Computed values

Q: What does r2SCAN give for BaMgPt<sub>2</sub>Ga<sub>2</sub> in P-3m1, #164?
A: The reflectance at 450 nm is 41 %, the reflectance at 550 nm is 59 %, the reflectance at 633 nm is 60 % and the reflectance at 650 nm is 62 %.

Q: What does r2SCAN give for Zr4Rh in Cc?
A: The reflectance at 450 nm is 55 %, the reflectance at 550 nm is 60 %, the reflectance at 633 nm is 63 % and the reflectance at 650 nm is 63 %.

Task: estimate the r2SCAN+rVV10 result for Ba2SrLaS4 in P2/m.
Answer: reflectance at 450 nm 12 %, reflectance at 550 nm 7 %, reflectance at 633 nm 5 % and reflectance at 650 nm 5 %

Task: estimate the r2SCAN result for CaSn<sub>5</sub> in Cmmm, #65.
Answer: reflectance at 450 nm 73 %, reflectance at 550 nm 74 %, reflectance at 633 nm 77 % and reflectance at 650 nm 77 %

Q: What does r2SCAN give for ScZr2 in Cmcm?
A: The reflectance at 450 nm is 59 %, the reflectance at 550 nm is 60 %, the reflectance at 633 nm is 59 % and the reflectance at 650 nm is 59 %.

Task: estimate the r2SCAN result for Yb2MnS4 in Fd-3m.
Answer: reflectance at 450 nm 18 %, reflectance at 550 nm 12 %, reflectance at 633 nm 14 % and reflectance at 650 nm 14 %

Q: What does r2SCAN give for Heusler LuNi<sub>2</sub>Sn?
A: The reflectance at 450 nm is 40 %, the reflectance at 550 nm is 51 %, the reflectance at 633 nm is 59 % and the reflectance at 650 nm is 60 %.

Task: estimate the r2SCAN result for CaPd2Au in R-3m.
Answer: reflectance at 450 nm 52 %, reflectance at 550 nm 59 %, reflectance at 633 nm 61 % and reflectance at 650 nm 61 %

Q: What does r2SCAN give for PtAg<sub>5</sub>Au<sub>4</sub> in P4/mmm, #123?
A: The reflectance at 450 nm is 49 %, the reflectance at 550 nm is 74 %, the reflectance at 633 nm is 78 % and the reflectance at 650 nm is 79 %.

Task: estimate the r2SCAN result for MgIrAgZn in F-43m, #216.
Answer: reflectance at 450 nm 52 %, reflectance at 550 nm 64 %, reflectance at 633 nm 66 % and reflectance at 650 nm 65 %

Task: estimate the r2SCAN result for PdCuGe in C2/m, #12.
Answer: reflectance at 450 nm 55 %, reflectance at 550 nm 60 %, reflectance at 633 nm 62 % and reflectance at 650 nm 62 %

Q: What does r2SCAN give for Rh<sub>5</sub>ZnIn<sub>4</sub> in P4/mmm, #123?
A: The reflectance at 450 nm is 46 %, the reflectance at 550 nm is 51 %, the reflectance at 633 nm is 53 % and the reflectance at 650 nm is 53 %.

Q: What does r2SCAN give for LaY<sub>2</sub>S<sub>4</sub> in Cmcm, #63?
A: The reflectance at 450 nm is 16 %, the reflectance at 550 nm is 12 %, the reflectance at 633 nm is 10 % and the reflectance at 650 nm is 10 %.

Q: What does r2SCAN give for Y<sub>2</sub>NiAg in P4/mmm, #123?
A: The reflectance at 450 nm is 39 %, the reflectance at 550 nm is 44 %, the reflectance at 633 nm is 45 % and the reflectance at 650 nm is 46 %.

Task: estimate the r2SCAN result for Y3Cu4Al2 in C2/m.
Answer: reflectance at 450 nm 43 %, reflectance at 550 nm 58 %, reflectance at 633 nm 64 % and reflectance at 650 nm 66 %

Task: estimate the r2SCAN result for RhAu<sub>8</sub> in I4/mmm, #139.
Answer: reflectance at 450 nm 55 %, reflectance at 550 nm 62 %, reflectance at 633 nm 69 % and reflectance at 650 nm 71 %

Task: estimate the r2SCAN result for Cu<sub>2</sub>ZnSnSe<sub>3</sub>S in Cm, #8.
Answer: reflectance at 450 nm 24 %, reflectance at 550 nm 26 %, reflectance at 633 nm 25 % and reflectance at 650 nm 25 %

Task: estimate the r2SCAN result for SrCo<sub>2</sub>Ga in R-3m, #166.
Answer: reflectance at 450 nm 48 %, reflectance at 550 nm 48 %, reflectance at 633 nm 49 % and reflectance at 650 nm 50 %

Q: What does r2SCAN give for Y5TiN6 in C2/m?
A: The reflectance at 450 nm is 29 %, the reflectance at 550 nm is 27 %, the reflectance at 633 nm is 20 % and the reflectance at 650 nm is 19 %.

Task: estimate the r2SCAN result for Ca<sub>2</sub>Pd<sub>4</sub>As<sub>3</sub> in I-4m2, #119.
Answer: reflectance at 450 nm 42 %, reflectance at 550 nm 44 %, reflectance at 633 nm 50 % and reflectance at 650 nm 52 %

Q: What does r2SCAN give for MgRuZn2 in P4/mmm?
A: The reflectance at 450 nm is 41 %, the reflectance at 550 nm is 39 %, the reflectance at 633 nm is 41 % and the reflectance at 650 nm is 43 %.

Task: estimate the r2SCAN+U result for LaMnO3 in P63/mmc.
Answer: reflectance at 450 nm 16 %, reflectance at 550 nm 14 %, reflectance at 633 nm 14 % and reflectance at 650 nm 14 %

Task: estimate the r2SCAN result for Ca6ZnGa5 in Cmmm.
Answer: reflectance at 450 nm 55 %, reflectance at 550 nm 64 %, reflectance at 633 nm 67 % and reflectance at 650 nm 67 %

Q: What does r2SCAN give for SrAu<sub>4</sub>Si<sub>2</sub> in Cmmm, #65?
A: The reflectance at 450 nm is 53 %, the reflectance at 550 nm is 49 %, the reflectance at 633 nm is 49 % and the reflectance at 650 nm is 48 %.

Q: What does r2SCAN give for Ba<sub>3</sub>Pd<sub>3</sub>Sn in Cmcm, #63?
A: The reflectance at 450 nm is 42 %, the reflectance at 550 nm is 45 %, the reflectance at 633 nm is 43 % and the reflectance at 650 nm is 44 %.

Q: What does r2SCAN give for nickel trialuminide (NiAl<sub>3</sub>) in P4<sub>2</sub>/n, #86?
A: The reflectance at 450 nm is 65 %, the reflectance at 550 nm is 65 %, the reflectance at 633 nm is 68 % and the reflectance at 650 nm is 69 %.

Task: estimate the r2SCAN result for Mg<sub>2</sub>NiRh in P4/mmm, #123.
Answer: reflectance at 450 nm 55 %, reflectance at 550 nm 63 %, reflectance at 633 nm 64 % and reflectance at 650 nm 65 %

Task: estimate the r2SCAN result for La3Y3MgS8 in R-3m.
Answer: reflectance at 450 nm 7 %, reflectance at 550 nm 12 %, reflectance at 633 nm 16 % and reflectance at 650 nm 21 %

Q: What does r2SCAN give for La<sub>2</sub>Zn<sub>3</sub>Ga in Fmmm, #69?
A: The reflectance at 450 nm is 54 %, the reflectance at 550 nm is 53 %, the reflectance at 633 nm is 54 % and the reflectance at 650 nm is 55 %.

Task: estimate the r2SCAN result for SrHg in Pm-3m.
Answer: reflectance at 450 nm 60 %, reflectance at 550 nm 67 %, reflectance at 633 nm 71 % and reflectance at 650 nm 72 %

Q: What does r2SCAN give for Hf<sub>4</sub>AlN<sub>2</sub> in Cmcm, #63?
A: The reflectance at 450 nm is 46 %, the reflectance at 550 nm is 47 %, the reflectance at 633 nm is 52 % and the reflectance at 650 nm is 52 %.

Q: What does r2SCAN give for LuHfH4 in P4/mmm?
A: The reflectance at 450 nm is 40 %, the reflectance at 550 nm is 39 %, the reflectance at 633 nm is 41 % and the reflectance at 650 nm is 42 %.